Computed values

Within r²SCAN+U, ZnGaVO4 (space group C2/m) is found to have a vibrational entropy at 50 K of 4.9 J/(mol K), a vibrational entropy at 100 K of 24.5 J/(mol K), a vibrational entropy at 200 K of 74.9 J/(mol K), a vibrational entropy at 298 K of 121.8 J/(mol K), a vibrational entropy at 600 K of 226.1 J/(mol K) and a vibrational entropy at 1000 K of 311.5 J/(mol K).
Within r²SCAN+rVV10, SbSBr (space group Pnma, No. 62) is found to have a vibrational entropy at 50 K of 22.5 J/(mol K), a vibrational entropy at 100 K of 51.6 J/(mol K), a vibrational entropy at 200 K of 93.0 J/(mol K), a vibrational entropy at 298 K of 120.6 J/(mol K), a vibrational entropy at 600 K of 171.3 J/(mol K) and a vibrational entropy at 1000 K of 209.4 J/(mol K).